First-principles data

We ran DFT (r2SCAN) on CsHf9N12 in P31m and found that its V/N is 16 Å³/atom. We ran r2SCAN+rVV10 on ZnBe2Te3 in Cmc21 and found that its V/N is 24 Å³/atom. When SrLa6In5 in Immm is calculated with DFT (r2SCAN), the V/N is 32 Å³/atom. We ran hybrid DFT (HSE06) on YLuTa2O8 in I-4 and found that its V/N is 12 Å³/atom.